Calculated properties

[the RPA on the spins' coupling (on r²SCAN+U's orbitals)] Mg2CrWO6 (No. 1): RPA energy difference ΔE = E(AFM) − E(FM) = -21 meV per magnetic atom, single-anion-mediated magnetic coupling from the RPA = -7.0 meV
[the RPA on the spins' coupling (on r²SCAN+U's orbitals)] SrV2O5 (Pmmn): RPA energy difference ΔE = E(AFM) − E(FM) = -16 meV per magnetic atom, single-anion-mediated magnetic coupling from the RPA = -15.8 meV